crystal & space group & theory & remark & result \\
\hline
MgS & F-43m & DFT-r2SCAN & - & unit cell volume 181.4 Å³; number of formula units Z 4 \\
Cr₆SiW & Pm3̄, cubic & r²SCAN+rVV10 & - & cell volume V 96.25 Å³; number of formula units Z 1 \\
strontium zinc oxide & Pnma, orthorhombic & PBE0 & - & cell volume V (16 atoms) 220.6 Å³ \\
Nb₃S₅Se & R3, rhombohedral & GFN1-xTB (tight binding) & doubtful: it relaxed to a cell whose proportions differ from the given one's by over 8% & volume of the conventional unit cell (hexagonal axes) 433.4 Å³; number of formula units Z 3 \\
Bi₂Ca & Cmcm, orthorhombic & BLYP & - & unit cell volume (12 atoms) 410.1 Å³ \\
zinc-blende GeSi & - & GFN1-xTB (tight binding) & - & cell volume V (8 atoms) 185.1 Å³ \\
BeBiSbSi & Cc, monoclinic & HISS+SOC & - & unit-cell volume 404.8 Å³; number of atoms in the cell 16 \\
V2CrMoPt8 & Fmmm & MACE-MPA-0 (machine-learned potential) & not the ground state & cell volume V (Z = 4) 715.3 Å³; volume per atom 14.90 Å³ \\
RuPtAl2 & P4/mmm & DFT-r2SCAN & - & volume of the unit cell (4 atoms) 54.72 Å³ \\
titanium trihydride & Pm3̄n, cubic & DFT (LDA) & - & cell volume V (8 atoms) 43.28 Å³ \\
BaLaSbO5 & Pna21 & DFT-r2SCAN & - & cell volume V (32 atoms) 485.1 Å³ \\
Bi₂MnSc₆ & P6̄2m, hexagonal & DFT-r2SCAN & - & cell volume V (Z = 1) 214.1 Å³ \\